Computed values

Lu2Si2O7 (C2/m)
functional: r2SCAN+rVV10+SOC
volume of the conventional unit cell: 273.4 Å³
number of formula units Z: 2
volume per atom: 12.43 Å³

NaBiO$_2$ (Fdd2, no. 43)
functional: r2SCAN+rVV10
unit cell volume: 481.3 Å³
number of formula units Z: 8

Na$_2$SnTeO$_6$ (R3, no. 146)
functional: PBEsol
unit-cell volume (hexagonal axes, Z = 3): 395.7 Å³

Al$_3$PSb$_2$ (Imm2, no. 44)
functional: r2SCAN
unit cell volume: 313.9 Å³
number of atoms in the cell: 12
volume per atom: 26.16 Å³

CuSbSe (Pnma)
functional: r2SCAN+rVV10
unit cell volume: 292.8 Å³
number of formula units Z: 4

Fe$_2$Co$_3$Ni$_3$ (P4mm, no. 99)
functional: SevenNet-0 (machine-learned potential)
volume of the unit cell: 88.40 Å³
number of atoms in the cell: 8
volume per atom: 11.05 Å³

Nb$_2$CIn MAX phase (P6$_3$/mmc, no. 194)
functional: PBEsol
unit cell volume (8 atoms): 123.3 Å³

Ta$_2$TiCN$_2$ (Pm, no. 6)
functional: PET-OMAD-S (machine-learned potential)
volume of the conventional unit cell: 66.68 Å³
number of atoms in the cell: 6

strontium hafnate (P4/mbm, no. 127)
functional: SevenNet-0 (machine-learned potential)
volume of the unit cell: 139.6 Å³
number of formula units Z: 2

HfMoS2Te2 (P-6m2)
functional: LDA
cell volume (Z = 1): 130.4 Å³

BaNiSn$_3$ (I4mm, no. 107)
functional: r2SCAN+rVV10
unit cell volume: 252.1 Å³
number of formula units Z: 2

ScTiPt2 (Cmcm)
functional: r2SCAN
cell volume V (32 atoms): 550.7 Å³

Ti$_3$GeO$_8$ (C2/m, no. 12)
functional: PBEsol
conventional cell volume (24 atoms): 243.3 Å³

LiThFeH5 (lithium thorium iron hydride) (C222_1, #20)
functional: r2SCAN
cell volume V: 311.0 Å³
number of atoms in the cell: 32

tricalcium silicate (I4/mcm, no. 140)
functional: PBEsol
unit-cell volume: 435.5 Å³
number of atoms in the cell: 36
volume per atom: 12.10 Å³

sodium oxide (P4$_2$/mnm, no. 136)
functional: OFR2
volume of the unit cell (6 atoms): 96.34 Å³